formula, symmetry, functional, result
Ti5Cr, "Cmmm, #65", DFT (PBEsol), cell volume 187.5 Å³; number of atoms in the cell 12
KNa2SbSe3S, Cm, DFT (PBEsol), cell volume 430.9 Å³; number of formula units Z 2
BaC, "C2/m, #12", r²SCAN+rVV10, cell volume V (Z = 4) 271.3 Å³
VCl2, "C2/m, #12", rVV10, unit-cell volume 126.3 Å³; number of atoms in the cell 6
Cs2MnF2Cl4, "I4/mmm, #139", MACE-MPA-0 (machine-learned potential), unit-cell volume 553.7 Å³; number of atoms in the cell 18
Cu2MgSiSeS3, "Pmn21, #31", HSE06 hybrid DFT, unit cell volume 316.2 Å³; number of atoms in the cell 16; volume per atom 19.76 Å³
W2Ru3Ir3, "Amm2, #38", SCAN+rVV10, unit cell volume (Z = 2) 221.3 Å³; volume per atom 13.83 Å³
Y2HfTaZn12, P-6m2, DFT (PBEsol), conventional cell volume (Z = 1) 257.8 Å³
LiCuO2, "C2/m, #12", r²SCAN+U, unit cell volume 74.08 Å³; number of atoms in the cell 8; volume per atom 9.260 Å³
Fr2Cs3HBr4, "Cm, #8", r2SCAN meta-GGA, cell volume V 949.4 Å³; number of formula units Z 2; volume per atom 47.47 Å³
CoPd2Si6, "Immm, #71", DFT-LDA, volume of the conventional unit cell (Z = 2) 258.3 Å³; volume per atom 14.35 Å³
CsMgBr3, "P63/mmc, #194", DFT-LDA, volume of the unit cell (10 atoms) 289.5 Å³
SrHOCl, "C2/m, #12", SevenNet-l3i5 (machine-learned potential), volume of the conventional unit cell 314.2 Å³; number of atoms in the cell 16; volume per atom 19.64 Å³
HfCo2Ni2Al3, P-4m2, MACE-MPA-0 (machine-learned potential), unit-cell volume 102.9 Å³; number of formula units Z 1
SrCaMg3Ga, "R3m, #160", r2SCAN meta-GGA, volume of the conventional unit cell (hexagonal axes) 488.5 Å³; number of atoms in the cell 18
AlGaP2, "Pmn21, #31", DFT (PBEsol), unit-cell volume 162.3 Å³; number of formula units Z 2